{"compound": "AgMnTe4", "space_group": "C2/m", "method": "r2SCAN + spin-orbit coupling", "orbital moments (spins along b, Mn) [μB]": 0.039}
{"compound": "PbSiF6", "space_group": "R-3m", "method": "r2SCAN shifted to the HSE06 gap", "refractive index at long wavelengths": 1.61, "electronic permittivity": 2.59, "refractive index at 589 nm": 1.62, "birefringence at long wavelengths": 0.034, "birefringence at 589 nm": 0.035, "Abbe number": 62}
{"compound": "NiV3O8", "space_group": "C2", "method": "HSE06 hybrid DFT", "computed band gap [eV]": 2.33}
{"compound": "Tl2HfO3", "space_group": "P2_1/m", "method": "r2SCAN meta-GGA", "volume [Å³/atom]": 20.9}
{"compound": "BiCu2AlSe4", "space_group": "I-42m", "method": "HSE06 + spin-orbit coupling", "undoped conductivity over relaxation time (300 K) [×10¹⁸ per Ω m s]": 0.0022, "undoped conductivity over relaxation time (600 K) [×10¹⁸ per Ω m s]": 0.22, "undoped conductivity over relaxation time (900 K) [×10¹⁸ per Ω m s]": 1.2}
{"compound": "HoYO2Te", "space_group": "P21/m", "method": "r2SCAN meta-GGA", "field gradient Vzz (Y) [×10²¹ V/m²]": 6.14, "field gradient's asymmetry (Y)": 0.23, "field gradient Vzz (Te) [×10²¹ V/m²]": 5.16, "field gradient's asymmetry (Te)": 0.70}
{"compound": "CsKS", "space_group": "F-43m", "method": "PET-OMat-S+D3(BJ) (machine-learned potential)", "longitudinal speed of sound in a polycrystal [km/s]": 2.956, "transverse speed of sound in a polycrystal [km/s]": 1.366, "elastic Debye temperature [K]": 134.9}
{"compound": "Fe4Ni", "space_group": "Fmmm", "method": "r2SCAN meta-GGA", "magnetic moment [μB/atom]": 2.29, "experiment": "Fe0.8Ni0.2 (alloy): saturation moment per atom 2.22 μB"}
{"compound": "MgBe2Se3", "space_group": "Cc", "method": "r2SCAN meta-GGA", "elastic constant (C11) [GPa]": 123, "elastic constant (C12) [GPa]": 46.9, "elastic constant (C13) [GPa]": 33.3, "elastic constant (C22) [GPa]": 125, "elastic constant (C23) [GPa]": 37.6, "elastic constant (C33) [GPa]": 122}
{"compound": "Pb3(PO4)2", "space_group": "C2/c", "method": "r2SCAN meta-GGA", "rms displacement along one axis at 0 K (Pb) [Å]": 0.038, "rms displacement along one axis at 0 K (P) [Å]": 0.045, "rms displacement along one axis at 0 K (O) [Å]": 0.066}
{"compound": "NiIrO4", "space_group": "I4_1md", "method": "r2SCAN+U", "permittivity at 633 nm (ε1)": -0.25, "permittivity at 633 nm (ε2)": 9.2}
{"compound": "Ga2AlN2P", "space_group": "Imm2", "system": "-0.5% biaxial strain in the (010) plane", "method": "r2SCAN meta-GGA", "median energy of the optical transitions [eV]": 6.372, "energy relative to the unstrained cell [meV/atom]": 0.686, "mean in-plane stress, positive in tension [GPa]": -1.524}
{"compound": "alpha-quartz GeO2", "space_group": "P3_121", "system": "Hf(Ge)–V(O)", "method": "HSE06 hybrid DFT", "binding energy (positive if they attract) (Hf_Ge(0) + v_O(+2) → Hf_Ge–v_O(+2)) [eV]": 1.05, "binding energy (positive if they attract) (Hf_Ge(0) + v_O(0) → Hf_Ge–v_O(0)) [eV]": -0.53}
{"compound": "Cu2RuO5", "space_group": "C2/m", "method": "r2SCAN+U", "largest spin moment within a sphere [μB]": 0.70, "best other order less best altermagnet [meV per magnetic atom]": -51}
{"compound": "RbHgPdCl5", "space_group": "C2/c", "method": "r2SCAN+rVV10", "energy above hull [meV/atom]": 85, "cohesive energy [eV/atom]": 2.69, "density [g/cm³]": 4.22, "formation energy with spin-orbit coupling [eV/atom]": -1.118}
{"compound": "K2NaOCl", "space_group": "Amm2", "method": "r2SCAN + spin-orbit coupling", "valence spin splitting [meV]": 0.00, "conduction spin splitting [meV]": 0.00}
{"compound": "SnSb2Te4 on TiNBr", "method": "HSE06 with r2SCAN's spin-orbit shift", "remark": "unreliable, as it has next to no gap", "computed lower sheet's gap [eV]": 1.60, "computed upper sheet's gap [eV]": 0.585}
{"compound": "YScW2N6", "space_group": "C2/c", "system": "negative charge carriers (e⁻)", "method": "r2SCAN + spin-orbit coupling", "highest power factor over relaxation time (300 K) [×10¹⁰ W/(m K² s)]": 8.1, "highest power factor over relaxation time (600 K) [×10¹⁰ W/(m K² s)]": 16, "highest power factor over relaxation time (900 K) [×10¹⁰ W/(m K² s)]": 21}
{"compound": "Tl5At2F3", "space_group": "C2/m", "method": "r2SCAN+rVV10 shifted to the HSE06 gap", "refractive index at long wavelengths": 2.49, "electronic permittivity": 6.20, "refractive index at 589 nm": 2.75, "birefringence at long wavelengths": 0.123, "birefringence at 589 nm": 0.170, "onset of direct absorption at 1 per μm [eV]": 2.76}
{"compound": "Mn3CuAl4", "space_group": "Pmmm", "system": "+1.2% biaxial strain parallel to (001)", "method": "SevenNet-l3i5 (machine-learned potential)", "volume [Å³/atom]": 12.9}
{"compound": "CuSbSnS4", "space_group": "Imma", "system": "neutral S(i), 28-atom host supercell, chemical potentials taken from the elemental phases", "method": "r2SCAN+rVV10+SOC", "formation energy [eV]": 1.00}
{"compound": "Sc8Fe2Pd", "space_group": "C2/m", "method": "r2SCAN meta-GGA", "largest spin moment within a sphere [μB]": 1.96}
{"compound": "NaCaUCl6", "space_group": "P-31c", "method": "r2SCAN+U", "electron density of states mass [m_e]": 3.4, "effective density of conduction states at 300 K [per cm³]": 1.6e+20, "distance to the next conduction band of its spin [eV]": 0.00, "distance to the conduction bottom of the other spin [eV]": 0.44, "hole density of states mass [m_e]": 36, "effective density of valence states at 300 K [per cm³]": 5.5e+21}
{"compound": "I4/mmm In(101) on P4/mmm NbIr(100), fit 3", "method": "r2SCAN+rVV10", "work of separation [J/m²]": 3.21, "shortest distance across [Å]": 2.72, "contact potential [eV]": -0.516}
{"compound": "CaLaMg", "space_group": "I4mm", "method": "r2SCAN meta-GGA", "states at the Fermi level [per eV per atom]": 1.07}
{"compound": "VOI", "space_group": "P2/c", "method": "rVV10", "mean distance from the V site to its 4 nearest neighbours [Å]": 2.062}
{"compound": "Ca2Mn3CuGe4", "space_group": "P-4m2", "method": "r2SCAN meta-GGA", "elastic constant (C11) [GPa]": 141, "elastic constant (C12) [GPa]": 23.4, "elastic constant (C13) [GPa]": 43.5, "elastic constant (C33) [GPa]": 148, "elastic constant (C44) [GPa]": 50.3, "elastic constant (C66) [GPa]": 36.7}
{"compound": "VRhIr6", "space_group": "P4/mmm", "method": "r2SCAN meta-GGA", "electrons per atom (filled shells, V 3d)": 3.8, "band centre from the Fermi level (filled shells, V 3d) [eV]": -2.59, "electrons per atom (filled shells, Rh 4d)": 8.2, "band centre from the Fermi level (filled shells, Rh 4d) [eV]": -3.31, "electrons per atom (filled shells, Ir 5d)": 7.8, "band centre from the Fermi level (filled shells, Ir 5d) [eV]": -3.79}
{"compound": "Nd2(CN2)3", "space_group": "R-3c", "method": "HSE06 hybrid DFT", "remark": "4f levels left out", "computed band gap [eV]": 4.87}
{"compound": "Sr5Ru2N7", "space_group": "P-1", "method": "r2SCAN meta-GGA", "formation energy [eV/atom]": -0.64}
{"compound": "Zr2Fe", "space_group": "C2/m", "method": "r2SCAN meta-GGA", "Curie Weiss temperature [K]": 369}
{"compound": "Ba3Co2O9", "space_group": "R-3c", "method": "r2SCAN meta-GGA", "largest atomic moment [μB]": 1.50, "magnetisation [T]": 0.00, "lead of parallel spins over the best other order [meV per magnetic atom]": -43}